Computed values

Task: estimate the r²SCAN result for CaYCu3 [#63].
Answer: unit cell volume 409.6 Å³ and number of atoms in the cell 20

Q: What does PBE give for zinc silicon nitride [#166]?
A: The unit cell volume (hexagonal axes, Z = 3) is 105.7 Å³.